Calculated properties

Formula, Space group, Functional, Remark, Result
ZrNb2O5, "R-3, #148", r2SCAN meta-GGA, -, volumetric mass density 5.45 g/cm^3; formation energy with respect to competing phases 34 meV/atom; cohesive energy per atom 7.08 eV/atom
PdCrIrO6, "P-31c, #163", r2SCAN meta-GGA, -, volumetric mass density 8.06 g/cm^3
amorphous Hf64Al36 oxynitride with 48% N, -, r2SCAN+rVV10, a learned potential made the glass, gravimetric density 8.088 g/cm^3; elastic modulus 169.631 GPa; average cation coordination number 5.295; average bond distance 2.051 Å; formation energy -2.558 eV/atom
Nb2VS6, "C2/m, #12", r2SCAN+rVV10, -, volumetric mass density 3.98 g/cm^3
Nb4Cu, "Fmmm, #69", r2SCAN meta-GGA, -, volumetric mass density 8.598 g/cm^3; nearest-neighbor distance averaged over all atoms 2.714 Å; lattice parameter a 3.419 Å; cell length b 4.321 Å; c-axis lattice parameter 22.76 Å; mean Cu-site bond distance (CN = 14) 2.899 Å
Sc2VN3, "C2/m, #12", r2SCAN meta-GGA, -, volumetric mass density 4.84 g/cm^3; formation energy with respect to competing phases 47 meV/atom; cohesive energy per atom 6.37 eV/atom; DOS(E_F) 0.15 per eV per atom
Ca2Eu2In2N, "I41/amd, #141", r2SCAN meta-GGA, -, volumetric mass density 5.78 g/cm^3; formation energy with respect to competing phases 3 meV/atom; cohesive energy per atom 3.37 eV/atom; DOS(E_F) 0.89 per eV per atom
Zr2B2C, P63/mmc, DFT (PBEsol), -, volumetric mass density 6.44 g/cm^3; formation energy with respect to competing phases 30 meV/atom; DOS(E_F) 0.10 per eV per atom